First-principles data

Zr2Ti in #63; r²SCAN; bulk modulus B 100 GPa
MnCo2B in #38; r²SCAN; bulk modulus B 195 GPa
ScZr5N6 in #12; r²SCAN; bulk modulus B 256 GPa
NiAg4 in #139; PET-OMat-S (machine-learned potential); bulk modulus B 100 GPa
Ag2AuIn in P4/mmm; PBEsol; bulk modulus B 117 GPa
Pd3AuAl2 in #11; r²SCAN; bulk modulus B 169 GPa
Sr2CoRuO6 in C2/m; r2SCAN+U; bulk modulus B 163 GPa
CdRuNiPb in #216; SevenNet-0 (machine-learned potential); bulk modulus B 127 GPa
Sr2Pd3AlGe4 in #115; r²SCAN; bulk modulus B 88 GPa
Mg3Pd2Si in #12; r²SCAN; bulk modulus B 73 GPa
SrGa2(P2O7)2 in #2; r²SCAN; bulk modulus B 88 GPa
MgVSn4 in #140; r²SCAN; bulk modulus B 63 GPa
Ta3Nb3Ir2 in R32; r²SCAN; bulk modulus B 247 GPa
NiPt4Ga in #65; r²SCAN; bulk modulus B 238 GPa
SbAsS3 in #14; r2SCAN+rVV10; bulk modulus B 20 GPa
CdHgZn2Te4 in #6; PET-MAD-S 1.6 (machine-learned potential); bulk modulus B 42 GPa